First-principles data

formula	symmetry	system	method	remark	result
hexagonal B2Ir3Y	P6/mmm	-	Meep, on r²SCAN	-	wire-grid extinction ratio at 248 nm 34.4 dB; wire-grid transmittance at 248 nm 44 %
tetragonal AlGeV6	P4/mmm	-	Meep, on r²SCAN	-	wire-grid extinction ratio at 248 nm 26.9 dB; wire-grid transmittance at 248 nm 49 %
SrBi4Ta2O11Te	Pmc21	gap: HSE06, wavelength: 248, period: 100, width: 30, height: 150	Meep, on r²SCAN with the gap of HSE06	-	wire-grid extinction ratio at 248 nm 44.1 dB; wire-grid transmittance at 248 nm 42 %
cubic AlSe8Zr4	F-43m	gap: HSE06, wavelength: 248, period: 100, width: 30, height: 150	an index that was given by hand	with an index that was given by hand	wire-grid extinction ratio at 248 nm 32.2 dB; wire-grid transmittance at 248 nm 45 %; film's refractive index n at 248 nm 2.24; film's extinction coefficient k at 248 nm 2.24
rhombohedral B2CrInO6	R-3	-	Meep, on r²SCAN+U+rVV10 with the gap of HSE06	-	wire-grid extinction ratio at 248 nm 0.4 dB; wire-grid transmittance at 248 nm 99 %